Cd3ZnTe4 (Cm) by r2SCAN meta-GGA => unit cell volume 536.5 Å³, number of formula units Z 2, volume per atom 33.53 Å³
orthorhombic antiperovskite Ca3SiO (Pnma, No. 62) by N12 (remark: doubtful) => volume of the conventional unit cell (Z = 4) 393.3 Å³
IrGdSi3 (I4mm, No. 107) by MACE-MPA-0 (machine-learned potential) => unit cell volume (Z = 2) 173.7 Å³
Ag3Pt5 (Amm2, No. 38) by HISS => volume of the unit cell (16 atoms) 252.1 Å³, volume per atom 15.76 Å³
Ni2Pt2Co3Fe3 (P4mm, No. 99) by DFT (PBEsol) => unit-cell volume (10 atoms) 117.4 Å³, volume per atom 11.74 Å³
Mn3CaGe (P4/nmm, No. 129) by r2SCAN meta-GGA => unit cell volume 1490 Å³, number of formula units Z 16, volume per atom 18.63 Å³
Sc2Te3 (Fddd, No. 70) by HSE06 hybrid DFT => volume of the conventional unit cell (Z = 16) 2410 Å³, volume per atom 30.12 Å³
PbSr4Te3Se2 (Cm, No. 8) by rev-vdW-DF2 => unit cell volume 690.5 Å³, number of formula units Z 2